Calculated properties

Task: estimate the GGA-PBEsol result for BiAg2NaTe4 (space group Fmm2).
Answer: unit cell volume (Z = 4) 1120 Å³

Q: What does r²SCAN give for Lu2MgZrS6 (space group C2/m)?
A: The unit cell volume is 452.8 Å³ and the number of atoms in the cell is 20.